{"compound": "Ni₃TiSb₂P₆O₂₄", "space_group": "R3", "method": "r2SCAN+U", "minimum P–O interatomic distance [Å]": 1.48, "minimum Ni–O interatomic distance [Å]": 1.90, "minimum Ti–O interatomic distance [Å]": 1.90, "minimum Sb–O interatomic distance [Å]": 2.04}
{"compound": "Na₂Ni(SeO₄)₂·2H₂O", "space_group": "P1̄", "system": "(001)-oriented surface, outermost layer O₂H, subsurface H, from the bulk band edges", "method": "r2SCAN+U", "surface ionization potential (IP) [eV]": 7.53}
{"compound": "cubic Laves phase Al₂Ho", "method": "r2SCAN", "DOS(E_F) [per eV per atom]": 0.66}
{"compound": "Al₃GaMn", "space_group": "Imma", "method": "r2SCAN", "theoretical density [g/cm3]": 4.33, "formation energy ΔE_cp relative to the most competing phases [meV per atom]": 99, "cohesive energy (E_coh) [eV atom⁻¹]": 3.45, "N(E_F) [per eV per atom]": 0.30}
{"compound": "Hg₂Ba₅Sb₄O₂", "space_group": "C2/m", "method": "r2SCAN+rVV10", "DOS(E_F) [per eV per atom]": 0.079}
{"compound": "K3Na(BO3)2", "space_group": "P-3m1", "method": "HSE06", "largest sphere-integrated O moment magnitude [Bohr magnetons]": 0.23}
{"compound": "CaMgSn2O6", "space_group": "Pmn21", "method": "r2SCAN", "formation energy per atom [eV atom⁻¹]": -2.38}
{"compound": "ScBiTeO₆", "space_group": "P3̄1c", "system": "600 K", "method": "r2SCAN", "κ_ph [W/mK]": 2.0, "isotopically pure κ_ph [W/mK]": 2.0, "lattice thermal conductivity at a crystallite size of 100 nm [W/mK]": 1.8, "lattice component of thermal diffusivity [mm²/s]": 0.72, "heat capacity at constant volume (C_v) [MJ/(m³ K)]": 2.84, "C_v-weighted anharmonic phonon linewidth as % of frequency": 4.1}
{"compound": "HfLaSbO₆", "space_group": "P3̄1c", "method": "r2SCAN", "energy above the convex hull [meV per atom]": 36, "cohesive energy (E_coh) [eV atom⁻¹]": 6.27, "theoretical density [g/cm3]": 6.85, "heat of formation with spin-orbit effects included [eV atom⁻¹]": -2.946}
{"compound": "titanium diselenide (TiSe₂)", "space_group": "P6₃mc", "method": "rev-vdW-DF2", "DOS near E_F (about ±0.2 eV) [states/eV per atom]": 0.347}
{"compound": "CaIn2SnTe4", "space_group": "P2/m", "method": "r2SCAN+rVV10", "Te 5s electron count per atom (filled states)": 1.7, "mean energy of the filled tellurium 5s states measured from the Fermi level [eV]": -11.37, "Te 5p electron count per atom (filled states)": 4.5, "mean energy of the filled tellurium 5p states measured from the Fermi level [eV]": -2.82}
{"compound": "Ag7In2Sn2", "space_group": "C2/m", "method": "r2SCAN", "free-carrier plasma frequency [eV]": 5.76, "Fermi velocity v_F (rms) [×10⁵ m/s]": 9.01, "bulk resistivity × electron mean free path [×10⁻¹⁶ Ω m²]": 14.1, "smallest intraband plasma frequency [eV]": 5.34, "highest plasma frequency ω_p in any direction [eV]": 6.39, "resistivity–mean free path product along the best axis [×10⁻¹⁶ Ω m²]": 11.9}